{"compound": "Rb2NaRhI4Br2", "space_group": "#12", "method": "r²SCAN", "unit-cell volume (20 atoms) [Å³]": 769.6}
{"compound": "CuAu-ordered Ga2PAs", "space_group": "P-4m2", "method": "revTPSS", "unit-cell volume (4 atoms) [Å³]": 86.12}